Sr3La2O6 in I4/mmm was studied in r²SCAN, where its unit cell volume (Z = 2) equals 424.8 Å³.

Within r²SCAN, the Ag-Cu-Sn compound Ag3Cu3Sn2 in Pmm2 is found to have a cell volume of 132.8 Å³, a number of formula units Z of 1 and a volume per atom of 16.60 Å³.

Within r2SCAN+rVV10, CuKO21Si10 in P2/c is found to have a volume of the unit cell of 885.7 Å³ and a number of formula units Z of 2.

zinc-blende GeSi was studied in SCAN, where its unit cell volume equals 170.7 Å³ and its number of formula units Z equals 4.